{"formula": "CaCo2P2", "sg": "P-3m1", "xc": "r2SCAN", "total magnetic moment per atom [μ_B/atom]": 0.00}
{"formula": "Ti3Co4Be7Si", "sg": "Immm, #71", "xc": "r2SCAN", "total magnetic moment per atom [μ_B/atom]": 0.00}
{"formula": "CoIr3", "sg": "Pmm2", "xc": "r2SCAN", "total magnetic moment per atom [μ_B/atom]": 0.75}
{"formula": "Hg8Mo3O13", "sg": "P-1, #2", "xc": "r²SCAN+rVV10", "total magnetic moment per atom [μ_B/atom]": 0.00}
{"formula": "Co2Pt2Ni3", "sg": "C2/m, #12", "case": "ε = +2.4% along [010], all other strain components zero", "xc": "r2SCAN", "total magnetic moment per atom [μ_B/atom]": 1.01}
{"formula": "Pd3S8", "sg": "R-3, #148", "xc": "r2SCAN", "total magnetic moment per atom [μ_B/atom]": 0.00}
{"formula": "CaV3O5", "sg": "P2_1/m, #11", "xc": "r²SCAN+U", "total magnetic moment per atom [μ_B/atom]": 0.00}
{"formula": "LiRuPb2O6", "sg": "R3, #146", "xc": "HSE06", "total magnetic moment per atom [μ_B/atom]": 0.12}
{"formula": "KNaGa2Te4", "sg": "C2/c, #15", "xc": "r²SCAN+rVV10", "total magnetic moment per atom [μ_B/atom]": 0.00}
{"formula": "Ti5Se4", "sg": "I4/m, #87", "xc": "r2SCAN", "total magnetic moment per atom [μ_B/atom]": 0.00}
{"formula": "Al4Sb2Te3", "sg": "Imm2, #44", "xc": "r²SCAN+D4", "total magnetic moment per atom [μ_B/atom]": 0.00}
{"formula": "TlMnFeCl5", "sg": "P-1", "xc": "r²SCAN+U+rVV10", "total magnetic moment per atom [μ_B/atom]": 0.00}
{"formula": "LaBiRuO5", "sg": "Pnma", "xc": "r²SCAN+rVV10", "total magnetic moment per atom [μ_B/atom]": 0.00}
{"formula": "CrSb3(PO4)6", "sg": "R3, #146", "xc": "r²SCAN+U", "total magnetic moment per atom [μ_B/atom]": 0.09}
{"formula": "Be2TeSe", "sg": "I-42d, #122", "xc": "HSE06+D3", "total magnetic moment per atom [μ_B/atom]": 0.00}
{"formula": "CePdSbH", "sg": "P3m1, #156", "xc": "r2SCAN", "total magnetic moment per atom [μ_B/atom]": 0.00}
{"formula": "Tl3MoBr7", "sg": "Cm, #8", "xc": "r²SCAN+U+rVV10", "total magnetic moment per atom [μ_B/atom]": 0.00}
{"formula": "Li4AmAs2", "sg": "R-3m", "xc": "r2SCAN", "total magnetic moment per atom [μ_B/atom]": 1.00}
{"formula": "Ba3Gd2O7", "sg": "I4/mmm, #139", "xc": "r2SCAN", "remark": "the magnetic order is undecided", "total magnetic moment per atom [μ_B/atom]": 1.00}
{"formula": "HgZn5Se3S3", "sg": "Pmm2, #25", "xc": "r2SCAN", "total magnetic moment per atom [μ_B/atom]": 0.00}
{"formula": "YUSe4", "sg": "C2/m, #12", "xc": "r²SCAN+rVV10", "total magnetic moment per atom [μ_B/atom]": 0.00}
{"formula": "Nb3CAs", "sg": "Cmcm", "xc": "PBEsol", "total magnetic moment per atom [μ_B/atom]": 0.00}
{"formula": "Pd2O2F3", "sg": "C2/c, #15", "xc": "r2SCAN", "total magnetic moment per atom [μ_B/atom]": 0.00}
{"formula": "CsPuGeTe3", "sg": "P21/m", "xc": "r²SCAN+rVV10", "total magnetic moment per atom [μ_B/atom]": 0.83}